formula; symmetry; theory; result
Si(111)–Ta₅Si₃ interface, with Be segregation; -; DFT (r2SCAN); specific interfacial energy 1.24 J/m2
Zr₄FePt; I422, No. 97; r2SCAN with spin–orbit coupling; spin contribution to the magnetization 0.21 T